tetragonal tungsten(VI) oxide (No. 129); DFT-PBEsol; unit-cell volume (Z = 2) 111.5 Å³; volume per atom 13.94 Å³
Pt2Rh (No. 164); DFT-PBEsol; volume of the unit cell 43.62 Å³; number of atoms in the cell 3
lead bismuth oxybromide (No. 129); r2SCAN+rVV10; cell volume (Z = 4) 411.0 Å³
Au5Pd3Rh (No. 44); DFT-PBEsol; volume of the conventional unit cell 283.3 Å³; number of formula units Z 2
Sc6C3N2 (R-3m); hybrid DFT (HSE06); volume of the unit cell (hexagonal axes, 33 atoms) 505.6 Å³
BeNi2Si2 (No. 156); DFT (r2SCAN); volume of the unit cell 56.70 Å³; number of atoms in the cell 5
Tc3CoRu9 (Pm); DFT (r2SCAN); conventional cell volume (Z = 1) 178.6 Å³
GeLuRh (No. 62); r2SCAN+rVV10; unit-cell volume 211.0 Å³; number of formula units Z 4; volume per atom 17.58 Å³
titanium(III) oxide (No. 167); PET-OMAD-S (machine-learned potential); unit cell volume (hexagonal axes) 304.8 Å³; number of atoms in the cell 30
NaInTe2 (I-42d); r2SCAN+rVV10; cell volume V (Z = 4) 595.7 Å³
Nb2ZrTiO8 (I-42m); MACE-MPA-0 (machine-learned potential); unit cell volume 267.4 Å³; number of formula units Z 2
Cu3AgGe2S4Se2 (P1); DFT-PBEsol; volume of the conventional unit cell (Z = 1) 237.9 Å³
Hf2InW (No. 123); PET-OMat-S (machine-learned potential); unit cell volume 81.15 Å³; number of formula units Z 1
AlAu4GaY6 (No. 139); DFT-PBEsol; cell volume V 538.1 Å³; number of formula units Z 2
GaAlBSb3 (Imm2); PET-OMAD-S (machine-learned potential); unit cell volume (Z = 2) 297.7 Å³; volume per atom 24.81 Å³
Al3AsNP (No. 156); DFT-PBEsol; cell volume V 105.4 Å³; number of atoms in the cell 6
KInF4 (I-4m2); revPBE; cell volume V (12 atoms) 238.6 Å³; volume per atom 19.88 Å³
Mg2Cu2Si3 (C2/m); PET-OMat-S (machine-learned potential); volume of the unit cell 216.6 Å³; number of atoms in the cell 14; volume per atom 15.47 Å³
CuMn3O9V2 (No. 158); PBE+U; unit-cell volume 335.4 Å³; number of formula units Z 2; volume per atom 11.18 Å³
Ba2O9SrTi3 (No. 194); DFT (r2SCAN); unit cell volume (Z = 2) 388.2 Å³
MoNb (No. 221); DFT-PBEsol; cell volume V (2 atoms) 32.52 Å³
Hf3Mo2Si4Zr (No. 38); DFT (r2SCAN); cell volume (20 atoms) 334.5 Å³
Bi2Sc3Te (No. 15); DFT (r2SCAN); conventional cell volume 640.3 Å³; number of formula units Z 4
rock-salt cadmium sulphide (No. 225); rev-vdW-DF2; unit cell volume 167.1 Å³; number of atoms in the cell 8; volume per atom 20.89 Å³